When the (001) surface of Sc4TiN5 (space group I4/mmm) is calculated with the study of adsorption in HSE06 (starting from r²SCAN's structures), the HSE06 adsorption energy of O is 0.302 eV.